DFT results

compound & space group & functional & mean Bader charge (Cu) [e] & mean Bader charge (Ag) [e] & mean Bader charge (Au) [e] & mean Bader charge (Zn) [e] \\
\hline
CuAgAuZn$_{3}$ & P2$_{1}$/m & r²SCAN & -0.11 & -0.06 & -0.48 & 0.22 \\